Simulation summary

With DFT (r2SCAN), we obtain for Ni3MgC in #221 a frequency of the highest optical mode at Γ in the computed cell of 685.3 cm⁻¹.
With hybrid DFT (HSE06), we obtain for the 2p3/2 core orbital of silicon in Mg2SnSiP4 in #82 a BE relative to the VBM of 99.42 eV.
Calculations on Rb2Cu(SO4)2·6H2O in P21/c with r2SCAN+U+rVV10 yield a bulk modulus B of 30 GPa.
With MACE-MPA-0 (machine-learned potential), we obtain for V5Mo3(110) surface in #123 (4.3 Å film) a surface energy of 2.41 J m-2.
With r2SCAN with HSE06 band edges, we obtain for the Nb self-interstitial in Wadsley–Roth Nb9O21(PO4) in #82 (remark: further charges may be stable; By its imaginary polar vibration the perfect crystal would distort at 0 K, and these numbers are for the undistorted form) a zero-phonon line energy E_ZPL for capture of a hole by the defect with charge +4 of 2.98 eV, a Franck–Condon shift for hole capture at charge +4 of 0.97 eV, a ⟨ħω⟩ (h⁺ capture, initial q = +4) of 71 meV, a lower bound to the Huang-Rhys S factor for hole capture at a centre in charge state +4 of 13.6, a ΔEb (classical, nonradiative hole capture, q = +4) of 1.05 eV and an emission peak energy for radiative hole capture in charge state +4 of 2.02 eV.
Calculations on MgHfRuAu in #216 with hybrid DFT (HSE06) yield a volume per atom of 17.0 A^3/atom.
With MS2, we obtain for HfZrMo4 in #216 a volume per atom of 17.9 A^3/atom.
Calculations on Fddd TiSi2(111) on P-3m1 BaMg2As2(0001) with r2SCAN+rVV10 (remark: this method failed a lab check: work of separation) yield a work of separation W_sep of 1.03 J m-2.